Simulation summary

MoSi2-type Zr2Pd [I4/mmm] / HSE06 / cell volume (6 atoms): 119.9 Å³
Nb6Pt3CuNi2 [C2/m] / HSE06 / volume of the conventional unit cell: 363.4 Å³ / number of formula units Z: 2